r2SCAN meta-GGA gives orthorhombic TiCu3Si3 (space group Cmcm, orthorhombic) a volume of 12.8 Å³ per atom.
r2SCAN with HSE06 band edges predicts that a Mg_In center in tetragonal InAlP2 (space group P-4m2, tetragonal) has a transition level above valence band (0/-1) of 0.07 eV and a transition level below conduction band (0/-1) of 2.20 eV.
r2SCAN meta-GGA predicts that monoclinic La2ZnIn3 (space group Cm, monoclinic) has an energy of formation of -0.62 eV per atom.
r2SCAN+rVV10 gives the HfS2(0001)/Rb2PtS2(011) interface a work of separation of 0.48 J/m², a shortest distance across of 3.28 Å and an interface dipole of 2.61 eV.
r2SCAN+rVV10 gives CsLiAs (space group C2/m) a mean electron mass of 0.38 electron masses.
r2SCAN+rVV10 with HSE06 band edges predicts that the CaNb2O6(100)/ZnGa2Se4(100) heterojunction has a valence offset (film less substrate) of 1.63 eV and a conduction offset (film less substrate) of 4.49 eV.
r2SCAN+rVV10 gives cubic Cs2NpBr6 (space group Fm-3m, cubic) a rms displacement along one axis at 0 K (Cs) of 0.054 Å, a rms displacement along one axis at 0 K (Np) of 0.035 Å and a rms displacement along one axis at 0 K (Br) of 0.057 Å.
r2SCAN meta-GGA predicts that tetragonal CrCoPt2 (space group P4/mmm, tetragonal) has a percent change of axes for 1 percent of volume (a) of 0.35 and a percent change of axes for 1 percent of volume (c) of 0.31.
r2SCAN meta-GGA predicts that orthorhombic Y3Ni2Al9 (space group Immm, orthorhombic) has a bulk modulus of 92 GPa.
r2SCAN+SOC predicts that triclinic Hf2Ti2N3 (space group P-1, triclinic) has a density of states within about 0.4 eV of the Fermi level of 0.415 states/eV per atom.
r2SCAN+rVV10 gives monoclinic C16H14Cl2O3 (space group P21, monoclinic) a mean electron mass of 8.20 electron masses.
r2SCAN meta-GGA gives rhombohedral LaRuPd2Ga4 (space group R-3m, rhombohedral) a reflectance (450 nm) of 47 %, a reflectance (550 nm) of 50 %, a reflectance (633 nm) of 49 % and a reflectance (650 nm) of 49 %.
r2SCAN meta-GGA predicts that cubic AlCr2S4 (space group Fd-3m, cubic) has a states at the Fermi level per eV per atom of its element (Al 3p) of 0.15, a states at the Fermi level per eV per atom of its element (Cr 3d) of 0.86 and a states at the Fermi level per eV per atom of its element (S 3p) of 0.15.
r2SCAN meta-GGA gives orthorhombic LaAu6In (space group Pmm2, orthorhombic) a colour CIELAB (L*) of 85, a colour CIELAB (a*) of -2, a colour CIELAB (b*) of 13 and a colour CIELAB (C*) of 13.
r2SCAN+U+rVV10 gives monoclinic CrSn2F6 (space group C2/c, monoclinic) a net moment of 0.44 μB per atom.
r2SCAN meta-GGA predicts that orthorhombic Sc2TaRu3 (space group Cmmm, orthorhombic) has an elastic constant (C44) of 78.9 GPa, an elastic constant (C55) of 77.8 GPa and an elastic constant (C66) of 131 GPa.
r2SCAN meta-GGA predicts that orthorhombic Ta6Rh5Pd (space group Immm, orthorhombic) has an interband ε2 (0.5 eV) of 52, an interband ε2 (0.75 eV) of 30, an interband ε2 (1 eV) of 25, an interband ε2 (1.25 eV) of 22, an interband ε2 (1.5 eV) of 20 and an interband ε2 (2 eV) of 29.
r2SCAN+rVV10 gives monoclinic K2PrBiS4 (space group P2/m, monoclinic) (remark: 4f levels left out) an energy above hull of 0.0 meV/atom, a density of 4.22 g/cm³ and a formation energy with spin-orbit coupling of -1.505 eV/atom.
r2SCAN meta-GGA predicts that monoclinic RbIn5S8 (space group C2/m, monoclinic) has a field gradient Vzz (Rb) of -3.39 ×10²¹ V/m², a field gradient's asymmetry (Rb) of 0.44, a quadrupole coupling size (Rb) of 10.9 MHz and a highest NQR line (Rb) of 5.64 MHz.
r2SCAN+rVV10 predicts that BiSnTe (space group P4/nmm) has a net moment of 0.00 μB per atom.
r2SCAN meta-GGA gives tetragonal Sr2CuO2Cl2 (space group I4/mmm, tetragonal) (temperature: 600 K) a lattice thermal conductivity within one 100 nm grain (a) of 2.5 W/(m K), a lattice thermal conductivity within one 100 nm grain (b) of 2.5 W/(m K) and a lattice thermal conductivity within one 100 nm grain (c) of 0.59 W/(m K).
MVS gives a P_Si center in orthorhombic CuSiO3 (space group Pmma, orthorhombic) (with 12.5% phosphorus) (remark: not the ground state) a net spin moment of the cell of 7 μB and a largest spin moment on one atom of 0.633 μB.
r2SCAN meta-GGA gives monoclinic Y2Ru2B2C (space group C2/m, monoclinic) a mean Bader charge (Y) of 1.78 e, a mean Bader charge (Ru) of -0.40 e, a mean Bader charge (B) of -0.69 e and a mean Bader charge (C) of -1.36 e.
r2SCAN+rVV10 gives C2H2AgClN2S2 (space group P212121) a mean Bader basin volume (Ag) of 21.7 Å³, a mean Bader basin volume (C) of 9.2 Å³, a mean Bader basin volume (N) of 13.2 Å³, a mean Bader basin volume (H) of 4.0 Å³, a mean Bader basin volume (S) of 23.0 Å³ and a mean Bader basin volume (Cl) of 29.5 Å³.
r2SCAN meta-GGA gives MgScHfS4 (space group Imma) an elastic constant (C11) of 120 GPa, an elastic constant (C12) of 54.1 GPa, an elastic constant (C13) of 66.9 GPa, an elastic constant (C22) of 123 GPa, an elastic constant (C23) of 70.9 GPa and an elastic constant (C33) of 109 GPa.
PBEsol, with the gap widened to HSE06's gives trigonal CaZn2As2 (space group P-3m1, trigonal) an electronic permittivity with the gap widened to HSE06's of 11.8 and a static permittivity with the gap widened to HSE06's of 21.3.
r2SCAN meta-GGA gives tetragonal MnPdAl2(110) (space group P4/mmm, tetragonal) (8.0 Å slab) a net moment of 0.75 μB per atom.
DD-RSH-CAM predicts that interstitial H in Mo2Se3S (space group P3m1) has a transition level above valence band (+1/0) of 0.94 eV and a transition level below conduction band (+1/0) of 0.29 eV.
r2SCAN with spin–orbit coupling predicts that conduction electrons in trigonal Ge2Sb2Se5 (space group P-3m1, trigonal) (remark: The undoped crystal's own electrons and holes change the coefficient by 10 μV/K or more up to 10¹⁹ per cm³ at 600 K and up to 10¹⁹ at 900 K, and the second set's often at heavier doping and lower temperature too. Those values, of which some even have their sign reversed, hang on the gap, and on giving electrons and holes the same relaxation time. r2SCAN usually makes a gap too narrow. HSE06 gives these bands a gap of 0.38 eV) has a Seebeck coefficient at 300 K (doping 1e+18 per cm³) of -309 μV/K, a Seebeck coefficient at 300 K (doping 1e+19 per cm³) of -148 μV/K and a Seebeck coefficient at 300 K (doping 1e+20 per cm³) of -57 μV/K.
WC gives rhombohedral Pb2CGe (space group R3m, rhombohedral) (uniaxial strain ε = +0.75% along [0001]) a density of states within about 0.2 eV of the Fermi level of 0.249 states/eV per atom and a mean Fermi velocity of 5.752 10⁵ m/s.
r2SCAN+rVV10 gives rhombohedral Bi2SeS2 (space group R3m, rhombohedral) a volume of 27.1 Å³ per atom.
r2SCAN+U gives CdNi2F6 (space group P-31m) a free path beyond which half of the heat is carried at 300 K by the Boltzmann equation in r2SCAN+U of 31.6 nm and a share of the heat-carrying phonons' scattering that is by four-phonon collisions at 300 K by the Boltzmann equation in r2SCAN+U of 8.1 %.